Computed values

Ba2Zn4InGa3 [P-4m2]
functional: r2SCAN
absorption cross section per particle volume (C_abs/V) for a small sphere immersed in water, 400 to 700 nm: 15 μm²/μm³
absorption cross section per particle volume (C_abs/V) for a small sphere immersed in water, 700 to 1350 nm: 7.1 μm²/μm³

ilmenite-type TlSbO3 [R-3, rhombohedral]
functional: HSE06
theoretical lowest direct bandgap: 3.51 eV